r2SCAN gives GeSi2O2 (C2) a calculated VBM–CBM gap of 1.47 eV. HSE06 gives SrGe₂As₂ (P4₂mc) a calculated minimum vertical gap between the valence and conduction bands of 0.77 eV. r2SCAN+SOC gives holes in Cu2ZnIn2S5 (Cm) (remark: The undoped crystal's own electrons and holes change the coefficient by 10 μV/K or more up to 10¹⁹ per cm³ at 600 K and up to 10²⁰ at 900 K, and the second set's often at heavier doping and lower temperature too. Those values, of which some even have their sign reversed, hang on the gap, and on giving electrons and holes the same relaxation time. r2SCAN usually makes a gap too narrow. HSE06 gives these bands a gap of 1.17 eV) a S (900 K, doping 1e+18 cm⁻³) of -130 μV/K, a S (900 K, doping 1e+19 cm⁻³) of 25 μV/K, a S (900 K, doping 1e+20 cm⁻³) of 245 μV/K and a S (900 K, doping 1e+21 cm⁻³) of 109 μV/K. DD-RSH-CAM predicts that interstitial N in HfSiO4 (I41/amd) has an E(+5/+3) - E_VBM of 1.47 eV, an E_CBM - E(+5/+3) of 7.44 eV, an E(0/-1) - E_VBM of 4.30 eV, an E_CBM - E(0/-1) of 4.62 eV, an E(-1/-3) - E_VBM of 6.09 eV and an E_CBM - E(-1/-3) of 2.83 eV. HSE06 gives an O-site vacancy in stannic selenite (P2₁/c) (crystallographic site 4e, x/a = 0.28, y/b = 0.16, z/c = 0.2) an E(+2/+1) - E_VBM of 1.82 eV, an E_CBM - E(+2/+1) of 3.13 eV, an E(+1/0) - E_VBM of 2.24 eV, an E_CBM - E(+1/0) of 2.72 eV, an E(0/-1) - E_VBM of 3.91 eV and an E_CBM - E(0/-1) of 1.05 eV. r2SCAN with HSE06 band edges predicts that the interface between Lu and Si (100) has an n-type Schottky barrier of 0.134 eV and a p-type Schottky barrier of 0.985 eV. r2SCAN+U predicts that a random alloy of CaZr₀.₂₅V₀.₇₅O₃ (Pnma) has a mixing energy per atom (ΔE_mix) of 20.1 meV/atom, an interaction parameter of mixing Ω_mix of 0.536 eV per shared site, a net spin magnetization of 0.00 μB per atom, a calculated density of 4.37 g/cc and a unit-cell volume increase over the Vegard value of 0.5 %. PBEsol gives a (001) film of elemental rubidium (approximately 11 Å thick, with In on the outermost Rb sites) a work function φ of 2.20 eV. r2SCAN+rVV10 gives Ba₂LaInTe₅ (Cmc2₁) a total-energy difference E(nonpolar reference) − E(polar) of 132 meV/atom. r2SCAN predicts that ScRhCuSn (F-43m) has an ε_2^inter(3 eV) of 11 and an ε_2^inter(5 eV) of 10. PBEsol predicts that VSn (I4/mmm) has a phonon-induced electrical resistivity parallel to the basal plane at 300 K of 30.19 μΩ·cm, a phonon-limited resistivity along the c axis at 300 K of 223.0 μΩ·cm, an electron-phonon interaction constant lambda of 0.455 and an electron mean free path at 300 K of 3.522 nm. r2SCAN gives Sr₂SnN₂ (Cmce) (calculated at 300 K) a frequency below which phonons contribute 50% of κ_L of 50 1/cm and a frequency below which phonons contribute 90% of κ_L of 130 1/cm. r2SCAN+rVV10 gives Mg (0001) [P6₃/mmc] on a CaS (100) [Fm3̄m] substrate a minimum atom–atom distance between film and substrate of 2.62 Å and an interface dipole potential step ΔV of 1.12 eV. r2SCAN predicts that FeCo2Pt (I-4m2) has a Fe-site μ_spin magnitude (incl. SOC) of 3.12 Bohr magnetons, a Co-site μ_spin magnitude (incl. SOC) of 1.99 Bohr magnetons, a Pt-site μ_spin magnitude (incl. SOC) of 0.36 Bohr magnetons and a total spin mag. moment incl. SO coupling of 7.07 μB per formula unit. r2SCAN gives HgPb2Sn3Te5Se (Cm) a calculated density of 7.318 g/cc, an avg. NN distance r_NN of 3.065 Å, a cell parameter a of 19.94 Å, a cell length b of 4.447 Å, a c lattice constant of 8.861 Å and a conventional unit cell angle β of 102.8 degrees. r2SCAN predicts that FeNiIrZn (I4̄m2) has a ρλ along the worst axis of 21.8 ×10⁻¹⁶ Ω m² and a degree of spin polarization of the current of 56 %. r2SCAN+U predicts that CrVO4-type titanium(III) orthophosphate has a mean Ti on-site force constant of 280 N/m, a mean P on-site force constant of 994 N/m and a mean O on-site force constant of 350 N/m. anisotropic Eliashberg theory in r2SCAN predicts that Nb₄GaC₃ (P6₃/mmc) has an anisotropic Eliashberg T_c (r2SCAN, with any spin-orbit correction) of 0.6 K. r2SCAN+U and HSE06 predicts that Lu₂V₂O₇ (P1) (remark: signs depend on the cell's orientation) has a piezoelectric matrix element d21 (strain-charge form) of 0.3 pC/N, a piezoelectric matrix element d22 (strain-charge form) of 0.2 pC/N, a piezoelectric matrix element d23 (strain-charge form) of -0.7 pC/N, a piezoelectric matrix element d24 (strain-charge form) of -0.8 pC/N, a piezoelectric matrix element d25 (strain-charge form) of 2.0 pC/N and a piezoelectric matrix element d26 (strain-charge form) of -0.3 pC/N. r2SCAN+SOC predicts that electrons in DyAgTe₂ (P4̄2₁m) (remark: The undoped crystal's own electrons and holes change the coefficient by 10 μV/K or more up to 10¹⁸ per cm³ at 900 K, and the second set's often at heavier doping and lower temperature too. Those values hang on the gap, and on giving electrons and holes the same relaxation time. r2SCAN usually makes a gap too narrow. In the DFT code and without spin-orbit coupling, HSE06 gives these bands a gap of 1.42 eV) has a (S²σ/τ)_max at T = 300 K of 9.3 ×10¹⁰ W/(m K² s), a (S²σ/τ)_max at T = 600 K of 35 ×10¹⁰ W/(m K² s) and a (S²σ/τ)_max at T = 900 K of 65 ×10¹⁰ W/(m K² s). r2SCAN+rVV10 with HSE06 band edges predicts that Ba₂ZnO₃ (001) [C2/c] covered by BaMoO₃ (100) [Pm3̄m] (remark: this method failed a lab check: a barrier's change between two metals on one substrate) has a p-type Schottky barrier of 3.92 eV. HSE06+SOC gives electrons in In₇AlAs₈ (F4̄3m) a S (300 K, doping 1e+18 cm⁻³) of -124 μV/K and a S (300 K, doping 1e+19 cm⁻³) of -38 μV/K. r2SCAN gives BaAuSn2Ge (I4mm) an average partial charge on barium by Bader partitioning of 1.30 e, an average partial charge on gold by Bader partitioning of -1.02 e, an average partial charge on tin by Bader partitioning of 0.08 e and an average partial charge on germanium by Bader partitioning of -0.44 e. r2SCAN gives ScAl₂Ge₂ (P3̄m1) a calculated density of 4.23 g/cc, an energy relative to the most stable decomposition products of 13 meV/atom, a cohesive energy (E_coh) of 4.17 eV per atom and a DOS(E_F) of 0.36 per eV per atom. r2SCAN gives Sc₄PtAu₃ (Pmmm) an enthalpy of formation of -0.96 eV per atom. r2SCAN+rVV10 gives Fm-3m AgCl(110) on P21/c Ca3WO6(001) an ideal work of separation (W_sep) of 1.25 J/m^2, a minimum atom–atom distance between film and substrate of 2.09 Å and an interface dipole potential step ΔV of 1.93 eV. r2SCAN predicts that Ba₄Mo₆O₁₉(110) surface (I23) has a surface energy γ of 0.66 J/m^2. r2SCAN gives Sc₃AlO₆ (R3̄) a compression modulus of 194 GPa. r2SCAN gives BaSr₁₂ (I4/m) a barium 5d density of states at the Fermi energy per eV per barium atom of 0.91 and a strontium 4d density of states at the Fermi energy per eV per strontium atom of 0.55. r2SCAN predicts that La2PdPtAu (P21/m) has a lanthanum 5d density of states at the Fermi energy per eV per lanthanum atom of 0.89, a lanthanum 4f density of states at the Fermi energy per eV per lanthanum atom of 0.087, a palladium 4d density of states at the Fermi energy per eV per palladium atom of 0.19, a platinum 5d density of states at the Fermi energy per eV per platinum atom of 0.17 and a gold 5d density of states at the Fermi energy per eV per gold atom of 0.063. r2SCAN gives La4YN5 (I4) a distance between the nearest yttrium and nitrogen atoms of 2.29 Å and a distance between the nearest lanthanum and nitrogen atoms of 2.49 Å. r2SCAN gives Ba2Pt5Cu5 (Pmmm) a CIELAB lightness L* of 81, a CIELAB a* of 0.00, a colour coordinate b* of 2 and a C*_ab of 2.